Simulation summary

r2SCAN+rVV10 predicts that the (3-2-11) facet of Al(PO₃NH₃)(SO₄) in No. 143 has a surface energy of 0.87 J/m2. GGA-PBEsol predicts that the (100) facet of Sn₃TeSe₃ in No. 11 (thickness t = 8.8 Å) has a surface energy of 0.17 J/m2. r2SCAN+rVV10 gives the (12-38) facet of CaY₃In₄ in No. 166 a surface energy of 1.10 J/m2. r²SCAN predicts that the (105) facet of KLa₂Sc₂Ru₂As₂O₅ in No. 139 has a surface energy of 1.21 J/m2. r²SCAN gives the (210) facet of SnV₄S₈ in No. 216 (terminated by S over S (out of 3 S), V, 2 S (out of 3 S), V and Sn) a surface energy of 0.43 J/m2. r²SCAN gives the (100) surface of Tl2AgAuGe2Te6 in C2/c a surface energy of 0.14 J/m2. r2SCAN+rVV10 gives the (210) facet of rocksalt mercury telluride in No. 225 (terminated by HgTe over HgTe) a surface energy of 0.45 J/m2. r²SCAN predicts that the (001) facet of Ba₃In₂O₅F₂ in No. 139 has a surface energy of 0.34 J/m2. r²SCAN predicts that the (110) surface of FeO2 in P42/mnm has a surface energy of 0.45 J/m2. r²SCAN predicts that the (001) surface of Nb3B2 in P4/mbm has a surface energy of 3.49 J/m2. r²SCAN gives the (10-1) facet of Gd₂GeO₅ in No. 14 (terminated by O over O and O) a surface energy of 0.78 J/m2. r²SCAN predicts that the (110) facet of Li₅BeMn₂N₃S in No. 7 (remark: may be polar) has a surface energy of 0.85 J/m2. r²SCAN gives the (013) facet of Y₃Te₂ in No. 62 a surface energy of 0.76 J/m2. r²SCAN predicts that the (10-10) facet of Ca₅Nb₄O₁₅ in No. 165 has a surface energy of 1.11 J/m2. r²SCAN predicts that the (111) facet of CaGa₄O₇ in No. 15 (terminated by Ca over Ga) has a surface energy of 1.17 J/m2. r²SCAN predicts that the (101) surface of IrAl4Ge in I41/amd (ending in half a plane of Al over Ge) has a surface energy of 1.32 J/m2. r²SCAN predicts that the (001) facet of protactinium tetrachloride (PaCl₄) in No. 141 (thickness t = 7.5 Å) (remark: doubtful: it includes the strain energy of another functional's geometry) has a surface energy of 0.07 J/m2. r²SCAN predicts that the (141) facet of Ta₃B₄ in No. 71 has a surface energy of 3.07 J/m2. HSE06 gives the (11-20) surface of Al3B2As5 in R3m (3.7 Å film) a surface energy of 0.47 J/m2. r2SCAN+rVV10 predicts that the (11-20) surface of RbGeH3 in R3m has a surface energy of 0.12 J/m2. r²SCAN gives the (131) facet of CaMg₃Cu in No. 65 a surface energy of 0.81 J/m2. r2SCAN+rVV10 predicts that the (210) facet of MgIr in No. 221 has a surface energy of 2.20 J/m2. PET-OMat-S (machine-learned potential) gives the (100) facet of Zr₂AuAl₂ in No. 127 (thickness t = 19.7 Å) a surface energy of 1.71 J/m2. HISS predicts that the (001) facet of zinc diarsenide (ZnAs₂) in No. 96 (thickness t = 9.7 Å) (remark: doubtful: it includes the strain energy of another functional's geometry) has a surface energy of 0.43 J/m2.